Computed values

Crystal	Symmetry	System	Method	Remark	Result
(0001)-oriented Ru2Pt3 surface	R-3m	Pt-terminated, with Ru beneath	r²SCAN	-	E_vac − EF 5.31 eV
Tl2PuGeSe4	P2/m	-	r²SCAN+rVV10	-	CBM effective mass 7.30 m_0
(30-1)-oriented ordered Cd0.5Zn0.5Te surface	Cm	CdZnTe2-terminated, with CdZnTe2 beneath, from the bulk band edges	HSE	-	surface EA 3.84 eV
P63/mmc Zr(0001) deposited on R-3m MgAl2Se4(0001)	-	-	r²SCAN+rVV10 with HSE06 band edges	this method failed a lab check: a barrier's change between two metals on one substrate	ΦBn 0.12 eV; ΦBp 1.84 eV